ordered Hg0.5Cd0.5S [P-4m2] / HSE06 / computed minimum direct energy gap: 1.23 eV